{"formula": "Fe2Co5Pt3", "sg": "P3m1", "xc": "PBEsol", "unit cell volume [Å³]": 123.1, "number of formula units Z": 1}
{"formula": "rhombohedral Ca3Ni2Se2", "sg": "R-3m", "xc": "r2SCAN", "unit cell volume (hexagonal axes, Z = 3) [Å³]": 466.2}
{"formula": "tetragonal Sc6GaN6", "sg": "P4/nmm", "xc": "r2SCAN", "unit cell volume [Å³]": 320.6, "number of formula units Z": 2}
{"formula": "tetragonal FePt4AgGa2", "sg": "P4/mmm", "xc": "PBEsol", "remark": "not the ground state", "unit cell volume [Å³]": 116.7, "number of formula units Z": 1}
{"formula": "Cu4Zn5Al", "sg": "P4/m", "xc": "r2SCAN", "unit cell volume (10 atoms) [Å³]": 127.9, "volume per atom [Å³]": 12.79}
{"formula": "rhombohedral SnPb3", "sg": "R3m", "xc": "LDA", "unit cell volume (hexagonal axes) [Å³]": 933.7, "number of formula units Z": 6, "volume per atom [Å³]": 38.90}
{"formula": "monoclinic RbTlCuAuI4", "sg": "C2", "xc": "SevenNet-0 (machine-learned potential)", "unit cell volume (Z = 2) [Å³]": 703.6, "volume per atom [Å³]": 43.97}
{"formula": "BaBiCuS3", "sg": "Cmcm", "xc": "r2SCAN", "unit cell volume (24 atoms) [Å³]": 578.6}